Simulation summary

KBaFeO3 (Cmce, orthorhombic) was studied in r²SCAN+U, where its total spin moment per formula unit equals 0.00 μB.
LiBS3 (Pnma) was studied in r²SCAN+rVV10, where its total spin moment per formula unit equals 0.00 μB.
Rb2Co2Nb4O13 (C2/m, monoclinic) was studied in r²SCAN (remark: another spin order may be lower), where its total spin moment per formula unit equals 6.01 μB.
Within r²SCAN, Na2CBr (Immm, orthorhombic) is found to have a total spin moment per formula unit of 0.00 μB.
RbAlTaO3F3 (I2_12_12_1, orthorhombic) was studied in r²SCAN, where its total spin moment per formula unit equals 0.00 μB.
RbCrS2 (R3m, rhombohedral) was studied in SCAN (remark: another spin order may be lower), where its total spin moment per formula unit equals 3.0 μB.
Within r²SCAN+U, CsK2NpO4 (C2/m, monoclinic) is found to have a total spin moment per formula unit of 2.0 μB.
UAl2 (Fd-3m) was studied in r²SCAN (remark: other calculations of this phase find no net moment), where its total spin moment per formula unit equals 2.96 μB.
Within GGA-PBE, Eu2CrMnAs4 (Imm2, orthorhombic) (remark: doubtful; another spin order may be lower) is found to have a total spin moment per formula unit of 0.60 μB.
Within r²SCAN, NiGeF6 (R-3, rhombohedral) (remark: other calculations of this phase find no net moment) is found to have a total spin moment per formula unit of 2.0 μB.
Within r²SCAN, EuNiZnAl2 (I4mm, tetragonal) (remark: another spin order may be lower) is found to have a total spin moment per formula unit of 6.91 μB.
InNbTe3 (Pc, monoclinic) was studied in r²SCAN+rVV10, where its total spin moment per formula unit equals 0.00 μB.
UIrGe2 (Immm, orthorhombic) was studied in LDA (remark: other calculations of this phase find no net moment), where its total spin moment per formula unit equals 1.69 μB.
Ca3Th2UN6 (C2/m) was studied in r²SCAN, where its total spin moment per formula unit equals 0.00 μB.
Within r²SCAN, MgNd (P4/mmm) is found to have a total spin moment per formula unit of 0.00 μB.
Within r²SCAN, Ag4AuRu3(SO4)8 (C2/m, monoclinic) (remark: the magnetic order is undecided) is found to have a total spin moment per formula unit of 3.00 μB.